TiN(001)/In₀.₅Ga₀.₅As(001) interface with Si substituted for Ga or In, 0.72×10¹⁴ per cm² by DFT (r2SCAN) (remark: a nearly equal site gives another shift; an idealized interface; this method failed its lab check on Si and Ge) -> segregation energy (from the interior of In0.5Ga0.5As) -0.51 eV
Si→P substitution at the NiSi(100)/Si(111) junction interface, 1.3×10¹⁴ per cm² by DFT (r2SCAN) (remark: the contact is strongly strained; the reference site may not be converged; an idealized interface; this method failed its lab check) -> segregation energy (from the interior of Si) -0.70 eV, segregation energy (from the interior of NiSi) -0.50 eV, partition energy (inside NiSi less inside Si) -0.20 eV
C in place of Si at the interface of C54-TiSi2(111) on Si(001), 0.56×10¹⁴ per cm² by DFT (r2SCAN) (remark: another sort of site lies lower; an idealized interface; this method failed its lab check) -> segregation energy (from the interior of Si) -1.07 eV, segregation energy (from the interior of C54-TiSi2) -2.64 eV, shift of the electron barrier (doped less clean) 0.00 eV
Pd dopant on the interfacial Ni site of the NiSi(101)/Si(111) contact, 0.97×10¹⁴ per cm² by DFT (r2SCAN) (remark: a nearly equal site gives another shift; an idealized interface; this method failed its lab check) -> segregation energy (from the interior of NiSi) -0.16 eV, shift of the electron barrier (doped less clean) 0.00 eV
La-for-Si substitution at the graded interface of SiO₂ with (001)-oriented Si, 0.42×10¹⁴ per cm² by DFT (r2SCAN) (remark: a nearly equal site gives another shift; an idealized interface; this method failed its lab check) -> segregation energy (from the interior of Si) -2.55 eV
Al(001) contact on Ge(001) with interfacial Ge replaced by Sn, 1.55×10¹⁴ per cm² by DFT (r2SCAN) (remark: an idealized interface; this method failed its lab check) -> segregation energy (from the interior of Ge) -0.20 eV, shift of the electron barrier (doped less clean) -0.01 eV
In-for-Si substitution at the graded interface of SiO₂ with (111)-oriented Si, 1.95×10¹⁴ per cm² by DFT (r2SCAN) (remark: an idealized interface; this method failed its lab check) -> segregation energy (from the interior of Si) -0.09 eV, potential step from the dopant (rise of SiO2's bands against Si's) -0.05 eV